Simulation summary

Oxygen replacing bromine in LaSbS2Br2 (space group P21/c, No. 14) (4e Wyckoff site, (x, y, z) = (0.34, 0.18, 0.66)) was studied in HSE06, where its transition level ε(+/-) measured from the VBM equals 0.65 eV and its transition level ε(+/-) measured down from the CBM equals 2.34 eV.